DFT results

Y6Ag2Zn (Immm) / r²SCAN / unit cell volume: 981.0 Å³ / number of formula units Z: 4